Calculated properties

NpMnBa₃S₆ (space group R3̄c, #167) / r²SCAN+rVV10 / cell volume (hexagonal axes, Z = 6) 1705 Å³
3R-AlAgO₂ / PET-OMAD-S (machine-learned potential) / unit cell volume (hexagonal axes) 131.6 Å³ / number of formula units Z 3 / volume per atom 10.97 Å³
BiSb₃P₄S₄ (space group P1, #1) / MACE-MPA-0+D3(BJ) (machine-learned potential) / cell volume 290.0 Å³ / number of atoms in the cell 12
VTlBr₆ (space group C2/m, #12) / GGA-PBEsol / unit cell volume 506.9 Å³ / number of atoms in the cell 16
gamma''-Ni₃Nb / PET-OMat-S (machine-learned potential) / cell volume V (Z = 2) 99.13 Å³
CuBaSi₂ (space group Cmcm, #63) / r²SCAN / volume of the unit cell (16 atoms) 341.8 Å³ / volume per atom 21.36 Å³
BiPd₈Sr₄Sb₃ (space group Fmm2, #42) / GGA-PBEsol / conventional cell volume 1485 Å³ / number of atoms in the cell 64
Zr₂GeSi₃O₁₂ (space group P2, #3) / GGA-PBEsol / cell volume V 270.7 Å³ / number of formula units Z 1
Ga₃Al₃Ru₂Mn₄ (space group I4/mmm, #139) / PET-OMat-S (machine-learned potential) / unit cell volume 323.3 Å³ / number of atoms in the cell 24
NbTaK₂O₆ (space group P4/mmm, #123) / GGA-PBE / unit cell volume (10 atoms) 130.5 Å³ / volume per atom 13.05 Å³
CuSiO₃ (space group Pmma, #51) / r²SCAN+rVV10 / unit-cell volume (Z = 2) 112.1 Å³ / volume per atom 11.21 Å³
AgLaCaSe₃ (space group Cmcm, #63) / r²SCAN+rVV10 / conventional cell volume 624.7 Å³ / number of formula units Z 4